Calculated properties

EAM (force field) run on CuMo5 (space group Cmmm) finished: min. optical phonon freq. at Γ (imag. as negative) = 149.9 cm-1
r2SCAN run on MnTiF6 (space group R-3) finished: min. optical phonon freq. at Γ (imag. as negative) = 92.25 cm-1
PBEsol run on Mg3Pb4S7 (space group #166), +1.5% uniaxial strain along [0001] finished: min. optical phonon freq. at Γ (imag. as negative) = 31.29 cm-1
PET-MAD-S 1.6 (machine-learned potential) run on PbCdSe2 (space group #129) finished: min. optical phonon freq. at Γ (imag. as negative) = -40.59 cm-1
HSE06 run on AlBNP (space group #25), -3% biaxial strain in the (010) plane finished: min. optical phonon freq. at Γ (imag. as negative) = 287.3 cm-1
r2SCAN run on SrNiAuCd (space group #160) finished: min. optical phonon freq. at Γ (imag. as negative) = 71.14 cm-1
MACE-MPA-0 (machine-learned potential) run on Mo3V (space group #63) finished: min. optical phonon freq. at Γ (imag. as negative) = 145.2 cm-1
r2SCAN run on Ni2In3 (space group P-3m1), -1.6% uniaxial strain along [11-20] finished: min. optical phonon freq. at Γ (imag. as negative) = 110.9 cm-1